{"formula": "WTa4Si3", "sg": "I4/mcm", "xc": "DFT (r2SCAN)", "pressure coefficient dν/dP of the highest optical mode at Γ [cm⁻¹ per GPa]": 3.11, "mode Grüneisen parameter γi for the highest zone-centre optical mode": 1.54, "pressure slope dν/dP of the highest-wavenumber Raman band [cm⁻¹ per GPa]": 3.11, "lowest Grüneisen coefficient of Brillouin-zone-centre vibrations with frequencies exceeding 50 cm⁻¹": 1.41, "hydrostatic bulk modulus [GPa]": 241, "highest Γ-point phonon frequency without LO–TO splitting [1/cm]": 487}